Within DFT-r2SCAN, NaGe3P3 (Pmc21) is found to have a magnetic moment of 0.00 μB per formula unit.